formula, symmetry, method, result
orthorhombic La6SnS4, "Cmcm, no. 63", r2SCAN+rVV10, saturation magnetization 0.040 T; spin polarization P at the Fermi energy 5 %
orthorhombic Sr2CoO4, "Cmce, no. 64", r2SCAN+U, saturation magnetization 0.38 T
cubic Ra2InZrO6, "Fm-3m, no. 225", r²SCAN, saturation magnetization 0.075 T; spin polarization P at the Fermi energy -100 %
hexagonal BaMn3Ge2, "P63/mmc, no. 194", r²SCAN, saturation magnetization 0.33 T; spin polarization P at the Fermi energy 13 %
monoclinic K2Cu(C2O4)2·4H2O, "P21/c, no. 14", r2SCAN+rVV10, saturation magnetization 0.041 T
NiMnNp2S5, Cmc21, r²SCAN, saturation magnetization 0.73 T; spin polarization P at the Fermi energy 100 %
tetragonal V5MoSi2, "P-4m2, no. 115", r²SCAN, saturation magnetization 0.071 T; spin polarization P at the Fermi energy -32 %
tetragonal Mn3Pd12Te, "P4/mmm, no. 123", r²SCAN, saturation magnetization 0.72 T; spin polarization P at the Fermi energy -37 %
orthorhombic Eu2AgSi3, "Fddd, no. 70", r²SCAN, saturation magnetization 1.22 T; spin polarization P at the Fermi energy 80 %
monoclinic K2NiNp3O12, "C2/m, no. 12", r²SCAN, saturation magnetization 0.11 T
tetragonal Fe2Ni3Zn, "P4/mmm, no. 123", r²SCAN, saturation magnetization 1.25 T; spin polarization P at the Fermi energy -41 %
Fe3Pa(BO3)4, P1, r2SCAN+U, saturation magnetization 0.17 T
TiMnRu2, P4/mmm, r²SCAN, saturation magnetization 0.69 T; spin polarization P at the Fermi energy 58 %
monoclinic Sr4CaYCu4Co2O14, "C2/m, no. 12", r2SCAN+U, saturation magnetization 0.27 T; spin polarization P at the Fermi energy 46 %